- Si–Se glass (34 at.% Si and 66 at.% Se): r²SCAN with HSE06's shift (remark: a learned potential made the glass) refractive index at 1550 nm 2.099
- rhombohedral SbAsTeSe₂ [No. 160], electron self-trapping: r²SCAN+rVV10 (remark: no self-trapped carrier was found) trapping energy 0.00 eV
- hexagonal Ga₅AgSc₃ [No. 189]: DFT-r2SCAN shear modulus 51.2 GPa, Young's modulus 130 GPa, Poisson ratio 0.27, density 6.13 g/cm³, hydrostatic bulk modulus 93.4 GPa, universal anisotropy index 0.65
- trigonal Mn₂Rb₃GeBr₉ [No. 164]: r²SCAN+U+rVV10 energy above hull 31 meV/atom, density 4.12 g/cm³
- trigonal In₃Rh₂ [No. 164], -2.4% uniaxial strain along [0001]: DFT-PBEsol lowest optical phonon at the zone centre (negative if imaginary) 103.3 cm⁻¹
- trigonal In₂Zn₂Au₄Sc₃ [No. 164]: DFT-r2SCAN unscreened plasma energy of free electrons 4.32 eV, least unscreened plasma energy over polarisations 4.15 eV, lowest plasmon 11.15 eV, plasmonic quality −ε1/ε2 at 633 nm 0.53, sunlight absorbed by an opaque piece 37 %, daylight through a 10 nm film 31 %
- tetragonal Pt₄ZrMg₂Ge [No. 123]: r²SCAN+SOC energy of formation -0.7 eV/atom
- triclinic C₂₀H₂₆MnN₄O₁₂S₂ [No. 2]: r²SCAN+rVV10 elastic constant (C11) 38.1 GPa, elastic constant (C12) 10.6 GPa, elastic constant (C13) 17.9 GPa, elastic constant (C22) 44.0 GPa, elastic constant (C23) 31.2 GPa, elastic constant (C33) 66.9 GPa